Simulation summary

Y-Sc-Al compound YScAl$_6$ (space group No. 123)
functional: PET-MAD-S 1.6 (machine-learned potential)
lowest zone-center optical phonon frequency (negative if imaginary): 148.1 cm-1